Calculated properties

SrCuZn(PO4)2 (space group No. 2) by r2SCAN meta-GGA -> E above hull 14 meV/atom, crystal binding energy relative to isolated atoms 5.15 eV atom⁻¹, density 4.45 g cm⁻³
K3SrF7 (space group No. 8) by r2SCAN meta-GGA -> E above hull 82 meV/atom, crystal binding energy relative to isolated atoms 3.68 eV atom⁻¹, density 2.60 g cm⁻³
Rb2NaVF6 (space group No. 166) by r2SCAN+U -> E above hull 0.0 meV/atom, density 3.96 g cm⁻³; vs experiment: Rb2NaVF6 (elpasolite, Fm-3m): density = 3.92 g/cm³ (powder)
Li2InRhO4 (space group P2/m) by r2SCAN meta-GGA -> E above hull 24 meV/atom, crystal binding energy relative to isolated atoms 4.46 eV atom⁻¹, density 6.08 g cm⁻³